1. C11H14N2O4S (P2_1, no. 4): r2SCAN+rVV10 conventional cell volume (64 atoms) 596.5 Å³, volume per atom 9.320 Å³
2. InSc3N4 (Pmm2, no. 25): DFT-LDA volume of the unit cell 105.8 Å³, number of formula units Z 1
3. Lu2Co2Al (Immm, no. 71): r2SCAN meta-GGA unit cell volume (Z = 2) 174.6 Å³
4. Tl3YBi2Te6 (C2/m): r2SCAN+rVV10 conventional cell volume (24 atoms) 831.4 Å³
5. CrRu3 (Pm-3m, no. 221): DFT (PBEsol) unit-cell volume 51.71 Å³, number of atoms in the cell 4
6. Nd2Ti3O8I2 (Pbcn, no. 60): r2SCAN+rVV10 unit cell volume 981.0 Å³, number of formula units Z 4
7. Cd3Pt2Au (P4/mmm, no. 123): r2SCAN+SOC unit cell volume (6 atoms) 105.1 Å³, volume per atom 17.52 Å³
8. Ni2Cu3Al2 (C2/m, no. 12): BEEF-vdW unit cell volume 172.5 Å³, number of formula units Z 2
9. Mg4TiIn (Amm2): SevenNet-l3i5 (machine-learned potential) unit cell volume (12 atoms) 261.0 Å³
10. Na2CaCrO4 (Pmn2_1, no. 31): r2SCAN+U volume of the unit cell (16 atoms) 228.6 Å³, volume per atom 14.29 Å³
11. GeSi2 (C2/m, no. 12): PW91 unit cell volume 261.4 Å³, number of formula units Z 4
12. Be2SnGeP2As2 (C2, no. 5): HSE03 volume of the unit cell (16 atoms) 316.0 Å³
13. Sr2Y2O5 (P4/mmm, no. 123): MS2 unit-cell volume 151.4 Å³, number of atoms in the cell 9
14. MgNi2Sc7ON7H2 (Pmmm, no. 47): r2SCAN meta-GGA unit cell volume (Z = 1) 207.4 Å³
15. Hf2PdAg (P4/mmm, no. 123): MACE-MPA-0 (machine-learned potential) unit-cell volume 76.56 Å³, number of atoms in the cell 4, volume per atom 19.14 Å³
16. HfMoTiN3 (Imm2): PET-OMat-S (machine-learned potential) unit cell volume (12 atoms) 127.0 Å³
17. Ce2Co5B2 (P6_3/mmc, no. 194): r2SCAN meta-GGA cell volume V 437.4 Å³, number of formula units Z 4, volume per atom 12.15 Å³
18. LuAM (Lu4Al2O9): r2SCAN meta-GGA unit cell volume 774.0 Å³, number of formula units Z 4
19. Rb2LaInO4 (P2/m, no. 10): SevenNet-l3i5+D3(BJ) (machine-learned potential) volume of the conventional unit cell (8 atoms) 140.8 Å³
20. ZrO2 (P4/nbm, no. 125): HSE06 hybrid DFT unit-cell volume 132.5 Å³, number of formula units Z 4
21. Ta2Tl2CS2 (R-3m): vdW-DF3-opt2 volume of the unit cell (hexagonal axes) 413.9 Å³, number of atoms in the cell 21
22. La3Zr5Ta2 (Pmc2_1, no. 26): r2SCAN meta-GGA volume of the unit cell (40 atoms) 1082 Å³
23. TiSe3 (P2_1/m, no. 11): r2SCAN+rVV10 volume of the unit cell 174.0 Å³, number of formula units Z 2
24. EuF3 (P6_3/m, no. 176): MACE-MPA-0 (machine-learned potential) conventional cell volume (8 atoms) 118.2 Å³, volume per atom 14.77 Å³
25. Li7Ba6Cu3MgGe4Si2S24 (P1, no. 1): r2SCAN meta-GGA unit cell volume (47 atoms) 1081 Å³
26. Mg2SnGeO4 (Pm): DFT (PBE) cell volume V (8 atoms) 124.6 Å³, volume per atom 15.58 Å³
27. Zn2P2S6 (C2/m, no. 12): r2SCAN+rVV10 cell volume 395.0 Å³, number of atoms in the cell 20
28. TlBiS2 (R-3m): DFT-LDA unit cell volume (hexagonal axes) 302.9 Å³, number of atoms in the cell 12
29. BaInAs (P3m1, no. 156): SevenNet-0+D3(BJ) (machine-learned potential) volume of the unit cell (3 atoms) 95.78 Å³
30. Rb3Cr3TeS5 (Cm, no. 8): DFT (PBEsol) unit cell volume (24 atoms) 532.1 Å³, volume per atom 22.17 Å³
31. CaInGaTe2S2 (P1, no. 1): r2SCAN meta-GGA volume of the conventional unit cell (7 atoms) 211.7 Å³
32. MgNiPtZn (F-43m): SCAN conventional cell volume 213.0 Å³, number of atoms in the cell 16